Simulation summary

Hf9Os3AlSi (space group P63/mmc) by r2SCAN meta-GGA → unit cell volume (Z = 2) 534.0 Å³
Cs2LiGaF6 (space group P-3m1) by PBE0 → unit cell volume 175.9 Å³, number of formula units Z 1, volume per atom 17.59 Å³
Ag2CuSb (space group Pmn21) by PET-OMAD-S (machine-learned potential) → unit cell volume (Z = 2) 138.4 Å³
La<sub>2</sub>O<sub>9</sub>Ta<sub>2</sub> (space group C2/m, monoclinic) by DFT (PBEsol) → unit cell volume (Z = 2) 381.2 Å³
AgIrLa<sub>2</sub>O<sub>6</sub> (space group R-3, rhombohedral) by r2SCAN meta-GGA → unit cell volume (hexagonal axes) 414.6 Å³, number of atoms in the cell 30, volume per atom 13.82 Å³
BaO<sub>6</sub>PuTi<sub>2</sub> (space group P4/mmm, tetragonal) by r2SCAN+U → volume of the conventional unit cell 123.9 Å³, number of formula units Z 1
PO2Cl3 (space group P-1) by r2SCAN+D4 → volume of the conventional unit cell 268.4 Å³, number of formula units Z 2
CuAlGeTe4 (space group I-4) by r2SCAN+rVV10 → volume of the conventional unit cell 413.3 Å³, number of atoms in the cell 14, volume per atom 29.52 Å³
NdB6 (space group Pm-3m) by revPBE+D3 → unit-cell volume (Z = 1) 68.81 Å³
Ac<sub>2</sub>O<sub>4</sub>Zn (space group I4/mmm, tetragonal) by DFT (PBEsol) → unit cell volume (14 atoms) 204.0 Å³
Ge<sub>2</sub>SSe<sub>3</sub> (space group C2, monoclinic) by revPBE → conventional cell volume 364.2 Å³, number of formula units Z 2, volume per atom 30.35 Å³
NiPt (space group R-3m, rhombohedral) by MEAM (force field) → cell volume (hexagonal axes) 79.17 Å³, number of atoms in the cell 6, volume per atom 13.19 Å³
MgZnSe2 (space group Fdd2) by r2SCAN meta-GGA → cell volume V 782.0 Å³, number of formula units Z 8
CsCl-type LiAu (space group Pm-3m) by DFT (PBEsol) → volume of the conventional unit cell 28.59 Å³, number of atoms in the cell 2
hcp Pb (space group P6<sub>3</sub>/mmc, hexagonal) by DFT (PBE) → cell volume V (2 atoms) 63.49 Å³, volume per atom 31.74 Å³
RhSr<sub>2</sub> (space group Fm-3m, cubic) by r2SCAN meta-GGA → volume of the unit cell 386.9 Å³, number of atoms in the cell 12
TlCdF3 (space group Pm-3m) by r2SCAN+rVV10 → conventional cell volume 84.20 Å³, number of atoms in the cell 5
Ba3Pb5O8 (space group I4mm) by rSCAN → conventional cell volume (Z = 2) 639.2 Å³
Li2BaSiO4 (space group I-42m) by SevenNet-l3i5 (machine-learned potential) → cell volume 205.1 Å³, number of atoms in the cell 16, volume per atom 12.82 Å³
BaMoO<sub>8</sub>P<sub>2</sub> (space group C2/m, monoclinic) by r2SCAN+U → unit cell volume 340.1 Å³, number of atoms in the cell 24
Cd<sub>5</sub>MgS<sub>4</sub>Te<sub>2</sub> (space group P3m1, trigonal) by DFT (PBEsol) → unit cell volume 327.0 Å³, number of atoms in the cell 12
AlNZr<sub>6</sub> (space group R-3, rhombohedral) by r2SCAN meta-GGA → unit cell volume (hexagonal axes, Z = 3) 480.2 Å³
O<sub>5</sub>SbTa (space group I4mm, tetragonal) by DFT (PBEsol) → conventional cell volume 257.8 Å³, number of atoms in the cell 14
chalcopyrite CuInTe<sub>2</sub> by r2SCAN+rVV10 → volume of the conventional unit cell 476.8 Å³, number of formula units Z 4
Cu<sub>8</sub>Sn<sub>3</sub> (space group C2/m, monoclinic) by HSE06 hybrid DFT → unit cell volume 326.6 Å³, number of atoms in the cell 22
Al<sub>4</sub>V<sub>2</sub>Zr (space group I4/mmm, tetragonal) by r2SCAN meta-GGA → unit cell volume 224.3 Å³, number of atoms in the cell 14
AsIn<sub>2</sub>P (space group P-4m2, tetragonal) by PET-OMAD-S+D3(BJ) (machine-learned potential) → cell volume V (4 atoms) 104.0 Å³
Rb2CdSiS4 (space group Fddd) by r2SCAN+rVV10 → volume of the unit cell 1871 Å³, number of atoms in the cell 64, volume per atom 29.23 Å³
Br<sub>6</sub>Li<sub>3</sub>Lu (space group C2/c, monoclinic) by r2SCAN+rVV10 → unit-cell volume 999.2 Å³, number of formula units Z 4
Cl<sub>2</sub>Sr (space group Pnnm, orthorhombic) by PET-OMAD-S (machine-learned potential) → unit cell volume 195.0 Å³, number of atoms in the cell 6
OTi<sub>2</sub> (space group Cmcm, orthorhombic) by r2SCAN meta-GGA → unit-cell volume 143.8 Å³, number of atoms in the cell 12, volume per atom 11.98 Å³
In<sub>4</sub>NiPd<sub>3</sub> (space group Im-3m, cubic) by PET-OMAD-S (machine-learned potential) → cell volume 266.5 Å³, number of atoms in the cell 16, volume per atom 16.66 Å³